Calculated properties

formula; symmetry; case; method; remark; result
Hf2Fe2Si2C; C2/m; -; DFT (r2SCAN); -; "energy above hull 127 meV/atom; cohesive energy 6.14 eV/atom; states at Fermi level 0.35 per eV per atom; unenhanced Sommerfeld coefficient 5.74 mJ/(mol K²); density 9.62 g/cm³; formation energy with spin-orbit coupling -0.564 eV/atom"
AgGaSe2; P-4m2; -; r²SCAN+rVV10; -; "isochoric heat capacity (50 K) 40.8 J/(mol K); isochoric heat capacity (100 K) 70.4 J/(mol K); isochoric heat capacity (200 K) 90.0 J/(mol K); isochoric heat capacity (298 K) 95.2 J/(mol K); isochoric heat capacity (600 K) 98.4 J/(mol K); isochoric heat capacity (1000 K) 99.2 J/(mol K)"
La12Co6Pd; Im-3; -; DFT (r2SCAN); -; "energy above hull 100 meV/atom; cohesive energy 4.24 eV/atom; states at Fermi level 0.90 per eV per atom; unenhanced Sommerfeld coefficient 40.3 mJ/(mol K²); density 6.88 g/cm³"
Sr3Ga2Ge4; C2/m; -; DFT (r2SCAN); -; "energy above hull 37 meV/atom; cohesive energy 3.53 eV/atom; states at Fermi level 0.07 per eV per atom; unenhanced Sommerfeld coefficient 1.53 mJ/(mol K²); density 5.20 g/cm³"
Na8Se3S; Pm-3m; -; PET-OMAD-S (machine-learned potential); -; "mean linear thermal expansion coefficient at 300 K 30.14 10⁻⁶/K; mean Grüneisen parameter at 300 K 1.483; heat capacity at constant pressure at 300 K 298.4 J/(mol K); entropy at 298.15 K 438.1 J/(mol K)"
Ti4MoCo3; P4/mmm; -; DFT (r2SCAN); -; "energy above hull 30 meV/atom; cohesive energy 5.12 eV/atom; states at Fermi level 0.66 per eV per atom; unenhanced Sommerfeld coefficient 12.40 mJ/(mol K²); density 6.90 g/cm³"
Mg2IrCuO6; R3; -; PBEsol+DMFT; -; electronic heat capacity coefficient γ 25.04 mJ/(mol K²)
YFeGa5; P4/mmm; -; PBEsol+DMFT; -; electronic heat capacity coefficient γ 9.282 mJ/(mol K²)
ordered MgNi2As0.5P1.5; Amm2; +5.4% shear, axes [100] and [001]; PBEsol+DMFT; -; electronic heat capacity coefficient γ 5.645 mJ/(mol K²)
YIr2CuB; P4/mmm; -; DFT (r2SCAN); -; "energy above hull 106 meV/atom; cohesive energy 6.27 eV/atom; states at Fermi level 0.15 per eV per atom; unenhanced Sommerfeld coefficient 1.70 mJ/(mol K²); density 12.45 g/cm³; formation energy with spin-orbit coupling -0.553 eV/atom"
Ag3Al5; C2/m; -; DFT (r2SCAN); -; "energy above hull 36 meV/atom; cohesive energy 3.32 eV/atom; states at Fermi level 0.31 per eV per atom; unenhanced Sommerfeld coefficient 5.84 mJ/(mol K²); density 5.80 g/cm³"
amorphous Si19.4O59.7Pb21; -; -; r²SCAN+rVV10; a learned potential made the glass; "vibrational entropy at 300 K 2.85 k_B per atom; zero-point energy 75.7 meV/atom"
TiW2B2; P4/mbm; -; DFT (r2SCAN); -; "energy above hull 67 meV/atom; cohesive energy 7.20 eV/atom; states at Fermi level 0.19 per eV per atom; unenhanced Sommerfeld coefficient 2.25 mJ/(mol K²); density 12.9 g/cm³; formation energy with spin-orbit coupling -0.582 eV/atom"
Y3PdZn2; P4/mmm; -; PBEsol+DMFT; -; electronic heat capacity coefficient γ 9.414 mJ/(mol K²)
V3W6Cr2; C2/m; -; DFT (r2SCAN); -; "energy above hull 74 meV/atom; cohesive energy 6.26 eV/atom; states at Fermi level 0.43 per eV per atom; unenhanced Sommerfeld coefficient 11.1 mJ/(mol K²); density 14.02 g/cm³; formation energy with spin-orbit coupling 0.008 eV/atom"
Ba2Au3Bi; Fmmm; -; DFT (r2SCAN); -; "energy above hull 45 meV/atom; cohesive energy 3.60 eV/atom; states at Fermi level 0.31 per eV per atom; unenhanced Sommerfeld coefficient 4.38 mJ/(mol K²); density 9.61 g/cm³; formation energy with spin-orbit coupling -0.817 eV/atom"